Computed values

| compound | symmetry | method | remark | result |
|---|---|---|---|---|
| La4Mo2O11 | P42/n | r²SCAN+U | - | magnetic moment 0.00 μB/formula unit |
| cubic CaAuBi | F4̄3m, No. 216 | DFT-PBE | - | net moment 0.00 μB/formula unit |
| monoclinic Rb₂NiMn₂O₆ | C2/m, No. 12 | DFT-r2SCAN | the magnetic order is undecided | total spin moment 4.00 μB/formula unit |
| EuGe2-type SrGe₂ | - | DFT-r2SCAN | - | magnetic moment 0.00 μB/formula unit |
| antiperovskite Mn₃GaC | - | DFT-PBE | other calculations of this phase find no net moment | magnetic moment 4.27 μB/formula unit |
| ScAu2Si2 | I4/mmm | DFT-r2SCAN | - | total magnetic moment per formula unit 0.00 μB |
| rhombohedral CsLuS₂ | R3̄m, No. 166 | r²SCAN+rVV10 | - | total magnetic moment per formula unit 0.00 μB |
| tetragonal MgInGaTe₄ | I4̄, No. 82 | HSEsol | - | magnetic moment per formula unit 0.00 μB |
| tetragonal Ba₂GdCu₃O₆ | P4/mmm, No. 123 | DFT-r2SCAN | - | net moment 0.00 μB/formula unit |
| tetragonal LiCrN₂ | I4̄2d, No. 122 | DFT-r2SCAN | - | magnetic moment 1.0 μB per formula unit |
| cubic SrBi₃ | Pm3̄m, No. 221 | DFT-r2SCAN | - | net moment 0.00 μB/formula unit |
| hexagonal Ho₃Mg₃RhGa₂ | P6̄2m, No. 189 | DFT-r2SCAN | 4f moments left out | M_tot 0.00 μB per formula unit |
| tetragonal CuMn₂InS₄ | I4̄2m, No. 121 | r²SCAN+rVV10 | - | total magnetic moment 0.00 μB per formula unit |
| CaMgSi | Pnma | r²SCAN+rVV10 | - | net moment per formula unit 0.00 μB |
| WCo2Rh | Amm2 | DFT-r2SCAN | - | total magnetic moment 0.00 μB/formula unit |
| tetragonal KScFe₂O₄ | P4/mmm, No. 123 | DFT-r2SCAN | another spin order may be lower | M_tot 7.11 μB per formula unit |
| BaCuS3 | P21/c | DFT-r2SCAN | - | total spin moment per formula unit 0.00 μB |
| Ru2OsIr3Zn2 | P-6m2 | DFT-PBE | - | magnetic moment 0.00 μB/formula unit |
| rhombohedral Fe₂O₃ | R3̄c, No. 167 | PBE+U | other calculations of this phase find no net moment | magnetic moment per formula unit 10.00 μB |
| orthorhombic MnFePt | Fmm2, No. 42 | DFT-PBE | - | magnetic moment 0.00 μB per formula unit |
| cubic NaNdZr₂O₆ | Fm3̄m, No. 225 | DFT-PBE | another spin order may be lower | magnetic moment 3.01 μB per formula unit |
| Bi12GaO20 | I23 | DFT-r2SCAN | - | total magnetic moment per formula unit 0.00 μB |
| rhombohedral As₂Se₃ | R3̄m, No. 166 | r²SCAN+D4 | - | magnetic moment 0.00 μB/formula unit |
| hexagonal Fe₃SnGe₂ | P6/mmm, No. 191 | DFT-PBEsol | - | M_tot 0.00 μB per formula unit |